First-principles data

When C16H14Cu2I2N4S2 (P2_1/c, no. 14) is calculated with r2SCAN+rVV10, the field gradient Vzz (Cu) is 8.29 ×10²¹ V/m², the field gradient's asymmetry (Cu) is 0.85, the quadrupole coupling size (Cu) is 44.1 MHz, the highest NQR line (Cu) is 24.6 MHz, the field gradient Vzz (S) is -20.9 ×10²¹ V/m² and the field gradient's asymmetry (S) is 0.85.
When amorphous Sn–Al–O (23.6 at.% Sn, 11.6 at.% Al and 64.7 at.% O) is calculated with r2SCAN+rVV10 (remark: a learned potential made the glass; this method failed its lab check; its conductivities tend to be low), the Allen-Feldman thermal conductivity at 300 K is 0.890 W/(m K) and the thermal diffusivity at 300 K is 0.352 mm²/s.
When Zr6Co16Ge7 (Fm-3m) is calculated with r2SCAN, the volume is 13.4 Å³/atom.
When C14H4Br6N4 (P-1, no. 2) is calculated with r2SCAN+D3(BJ) (remark: doubtful), the hole mass (harmonic mean over directions) is 2.207 m_e.